DFT results

We ran r²SCAN on Fe7Ga5Al19 (space group Pm) and found that its unit cell volume is 431.8 Å³ and its number of atoms in the cell is 31. When CH2ClI (space group Pna21) is calculated with rVV10, the volume of the conventional unit cell (40 atoms) is 768.0 Å³. When Sn2Pb3Si3 (space group Pm) is calculated with LDA, the conventional cell volume is 228.3 Å³ and the number of formula units Z is 1. We ran HSE06 on Y2Cu2Se (space group R-3m) and found that its unit cell volume (hexagonal axes, 15 atoms) is 319.2 Å³. We ran vdW-DF3-opt1 on ZrNiCuAl (space group P63mc) and found that its volume of the conventional unit cell is 117.4 Å³ and its number of atoms in the cell is 8. When Ta2CrCo (space group P4/mmm) is calculated with optB86b-vdW, the volume of the unit cell is 57.02 Å³ and the number of atoms in the cell is 4. We ran r²SCAN+rVV10 on NaReO3 (space group Pm-3m) and found that its cell volume (5 atoms) is 56.30 Å³. We ran PBEsol on BaAg2InSn (space group Imm2) and found that its volume of the unit cell (10 atoms) is 262.1 Å³.